According to B3PW91, Ga2 Ge1 Te4 [I-4] has a unit cell volume of 482.3 Å³ and a number of atoms in the cell of 14.
According to PBE, Ba1 Li2 Si1 [Pmmn] has a unit cell volume (Z = 2) of 198.3 Å³.
At the rVV10 level, Nb1 S1 Te1 [P-6m2] shows a unit cell volume of 141.4 Å³ and a number of formula units Z of 2.
According to r2SCAN, Be31 Ge1 Te32 [P-43m] has a unit cell volume (64 atoms) of 1479 Å³.